Calculated properties

formula; space group; method; remark; result
La2YBiO4Te2; Amm2; SevenNet-l3i5 (machine-learned potential); without LO-TO splitting; top optical phonon 490 cm-1
CuAu-ordered GaAs0.5P0.5; -; r²SCAN; -; static permittivity 12.3